Simulation summary

OTi3Zn(130) surface in Cmcm, slab: large by RPBE -> energy of fluorine adsorption with the revised Perdew–Burke–Ernzerhof (RPBE) functional -2.159 eV